DFT results

Compound & Symmetry & System & Theory & Remark & Energy of defect formation with the Fermi level at the gap centre [eV] \\
\hline
Al₂CuAgO₄ & P-6m2, no. 187 & Er-for-Ag substitution, at the defect's most favorable μ limit & r2SCAN with HSE06 band edges & further charges may be stable & 6.35 \\
SrBiO2Br & Cmcm & bismuth-site lead (Pb_Bi), in the growth that favours it most & r2SCAN with HSE06 band edges & - & -0.30 \\